Simulation summary

Ir₄KO₈ [#87] | DFT (r2SCAN) | Weiss temperature: 204 K
VTiBr₆ [#162] | r2SCAN+U+rVV10 shifted to the HSE06 gap | refractive index extrapolated to infinite wavelength: 2.38 | clamped-ion dielectric permittivity ε(∞): 5.69 | double refraction at long wavelengths: 0.654 | birefringence (λ = 589 nm): 2.046 | direct absorption edge (α = 1 μm⁻¹): 1.45 eV | calculated absorption onset energy minus bandgap: 0.01 eV